Simulation summary

Compound & Space group & Case & Method & E_f(q = -3, E_F = E_VBM) [eV] \\
\hline
YCo3O6 & C2/m & Vac_Y, chemical potentials set by the host's decomposition products & r2SCAN with HSE06 band edges & 8.82 \\